First-principles data

At the r2SCAN level, AgCu2TiS4 in I-42m shows a ΔE_hull of 52 meV/atom, an energy of cohesion of 4.07 eV per atom, an electronic DOS g(E_F) of 0.74 per eV per atom, an unrenormalized Sommerfeld coefficient γ_0 of 13.92 mJ/(mol K²) and a D_calc of 4.33 g/cm³. At the r2SCAN level, PtAgAu14 in Amm2 shows a ΔE_hull of 11 meV/atom, an energy of cohesion of 3.53 eV per atom, an electronic DOS g(E_F) of 0.36 per eV per atom, an unrenormalized Sommerfeld coefficient γ_0 of 13.8 mJ/(mol K²), a D_calc of 18.29 g/cm³ and a formation energy per atom including spin-orbit coupling of -0.003 eV per atom. According to r2SCAN, VCoRuAl in F-43m has a ΔE_hull of 53 meV/atom, an energy of cohesion of 5.35 eV per atom, an electronic DOS g(E_F) of 0.50 per eV per atom, an unrenormalized Sommerfeld coefficient γ_0 of 4.72 mJ/(mol K²) and a D_calc of 7.85 g/cm³. According to r2SCAN, BaAgO2 in Cmcm has a ΔE_hull of 52 meV/atom, an energy of cohesion of 4.22 eV per atom, an electronic DOS g(E_F) of 0.16 per eV per atom, an unrenormalized Sommerfeld coefficient γ_0 of 1.48 mJ/(mol K²) and a D_calc of 6.36 g/cm³. At the r2SCAN level, La2ZrAu3Al4 in P-4m2 shows a ΔE_hull of 79 meV/atom, an energy of cohesion of 4.52 eV per atom, an electronic DOS g(E_F) of 0.55 per eV per atom, an unrenormalized Sommerfeld coefficient γ_0 of 12.9 mJ/(mol K²), a D_calc of 8.19 g/cm³ and a formation energy per atom including spin-orbit coupling of -0.733 eV per atom. According to r2SCAN, La3Ru2Ge4 in C2/m has a ΔE_hull of 43 meV/atom, an energy of cohesion of 5.22 eV per atom, an electronic DOS g(E_F) of 0.54 per eV per atom, an unrenormalized Sommerfeld coefficient γ_0 of 11.43 mJ/(mol K²) and a D_calc of 7.49 g/cm³. According to r2SCAN, Fe4PdPt5 in P4/mmm has a ΔE_hull of 3 meV/atom, an energy of cohesion of 5.42 eV per atom, an electronic DOS g(E_F) of 0.63 per eV per atom, an unrenormalized Sommerfeld coefficient γ_0 of 14.9 mJ/(mol K²), a D_calc of 15.31 g/cm³ and a formation energy per atom including spin-orbit coupling of -0.292 eV per atom. According to r2SCAN, Sc4Mg3Pt in P4/mmm has a ΔE_hull of 45 meV/atom, an energy of cohesion of 3.74 eV per atom, an electronic DOS g(E_F) of 0.65 per eV per atom, an unrenormalized Sommerfeld coefficient γ_0 of 12.32 mJ/(mol K²), a D_calc of 4.30 g/cm³ and a formation energy per atom including spin-orbit coupling of -0.366 eV per atom. According to r2SCAN, Ag3Zn7 in C2/m has a ΔE_hull of 39 meV/atom, an energy of cohesion of 1.90 eV per atom, an electronic DOS g(E_F) of 0.22 per eV per atom, an unrenormalized Sommerfeld coefficient γ_0 of 5.3 mJ/(mol K²) and a D_calc of 8.69 g/cm³. At the r2SCAN level, La2Pt4Al3Sn in P-4m2 shows a ΔE_hull of 25 meV/atom, an energy of cohesion of 5.61 eV per atom, an electronic DOS g(E_F) of 0.52 per eV per atom, an unrenormalized Sommerfeld coefficient γ_0 of 12.3 mJ/(mol K²), a D_calc of 10.3 g/cm³ and a formation energy per atom including spin-orbit coupling of -1.129 eV per atom. According to r2SCAN, Ca2AgGa12 in P4/nbm has a ΔE_hull of 22 meV/atom, an energy of cohesion of 3.00 eV per atom, an electronic DOS g(E_F) of 0.22 per eV per atom, an unrenormalized Sommerfeld coefficient γ_0 of 7.8 mJ/(mol K²) and a D_calc of 5.76 g/cm³. At the r2SCAN level, ZrPdAu in I4mm shows a ΔE_hull of 0.0 meV/atom, an energy of cohesion of 5.20 eV per atom, an electronic DOS g(E_F) of 0.38 per eV per atom, an unrenormalized Sommerfeld coefficient γ_0 of 2.70 mJ/(mol K²), a D_calc of 12.19 g/cm³ and a formation energy per atom including spin-orbit coupling of -0.813 eV per atom. According to r2SCAN, CaMg2Cu2Ge2 in R-3m has a ΔE_hull of 28 meV/atom, an energy of cohesion of 3.38 eV per atom, an electronic DOS g(E_F) of 0.21 per eV per atom, an unrenormalized Sommerfeld coefficient γ_0 of 3.36 mJ/(mol K²) and a D_calc of 4.62 g/cm³. At the r2SCAN level, SrCaAl in Pnma shows a ΔE_hull of 48 meV/atom, an energy of cohesion of 2.64 eV per atom, an electronic DOS g(E_F) of 0.73 per eV per atom, an unrenormalized Sommerfeld coefficient γ_0 of 5.19 mJ/(mol K²) and a D_calc of 2.45 g/cm³. According to r2SCAN, Y2AgZn2 in C2/m has a ΔE_hull of 59 meV/atom, an energy of cohesion of 3.15 eV per atom, an electronic DOS g(E_F) of 0.60 per eV per atom, an unrenormalized Sommerfeld coefficient γ_0 of 7.10 mJ/(mol K²) and a D_calc of 6.30 g/cm³. According to r2SCAN, Sc7Sn3 in Immm has a ΔE_hull of 34 meV/atom, an energy of cohesion of 4.37 eV per atom, an electronic DOS g(E_F) of 0.67 per eV per atom, an unrenormalized Sommerfeld coefficient γ_0 of 15.8 mJ/(mol K²), a D_calc of 4.87 g/cm³ and a formation energy per atom including spin-orbit coupling of -0.573 eV per atom. At the r2SCAN level, ScCo2SiB in I4mm shows a ΔE_hull of 22 meV/atom, an energy of cohesion of 5.49 eV per atom, an electronic DOS g(E_F) of 0.36 per eV per atom, an unrenormalized Sommerfeld coefficient γ_0 of 4.20 mJ/(mol K²) and a D_calc of 5.77 g/cm³. At the r2SCAN level, ZrCoAl in P-62m shows a ΔE_hull of 9 meV/atom, an energy of cohesion of 5.18 eV per atom, an electronic DOS g(E_F) of 0.58 per eV per atom, an unrenormalized Sommerfeld coefficient γ_0 of 4.14 mJ/(mol K²) and a D_calc of 6.22 g/cm³. At the r2SCAN level, Nb2CoAs in P2_1/m shows a ΔE_hull of 34 meV/atom, an energy of cohesion of 5.56 eV per atom, an electronic DOS g(E_F) of 0.44 per eV per atom, an unrenormalized Sommerfeld coefficient γ_0 of 4.20 mJ/(mol K²) and a D_calc of 8.59 g/cm³. At the r2SCAN level, Hf3Co in Cmcm shows a ΔE_hull of 49 meV/atom, an energy of cohesion of 6.11 eV per atom, an electronic DOS g(E_F) of 0.97 per eV per atom, an unrenormalized Sommerfeld coefficient γ_0 of 9.12 mJ/(mol K²), a D_calc of 12.87 g/cm³ and a formation energy per atom including spin-orbit coupling of -0.164 eV per atom. According to r2SCAN, YZnAl2 in Cmcm has a ΔE_hull of 43 meV/atom, an energy of cohesion of 3.66 eV per atom, an electronic DOS g(E_F) of 0.33 per eV per atom, an unrenormalized Sommerfeld coefficient γ_0 of 3.08 mJ/(mol K²) and a D_calc of 4.48 g/cm³. At the r2SCAN level, VFeRuGa in F-43m shows a ΔE_hull of 57 meV/atom, an energy of cohesion of 4.93 eV per atom, an electronic DOS g(E_F) of 0.08 per eV per atom, an unrenormalized Sommerfeld coefficient γ_0 of 0.80 mJ/(mol K²) and a D_calc of 9.20 g/cm³. At the r2SCAN level, Y4US7 in Cm shows a ΔE_hull of 32 meV/atom, an energy of cohesion of 5.82 eV per atom, an electronic DOS g(E_F) of 0.10 per eV per atom, an unrenormalized Sommerfeld coefficient γ_0 of 3.0 mJ/(mol K²), a D_calc of 4.86 g/cm³ and a formation energy per atom including spin-orbit coupling of -2.262 eV per atom. According to r2SCAN, Ta4Nb3Au in Pmmm has a ΔE_hull of 42 meV/atom, an energy of cohesion of 6.86 eV per atom, an electronic DOS g(E_F) of 0.85 per eV per atom, an unrenormalized Sommerfeld coefficient γ_0 of 16.08 mJ/(mol K²), a D_calc of 13.97 g/cm³ and a formation energy per atom including spin-orbit coupling of -0.053 eV per atom.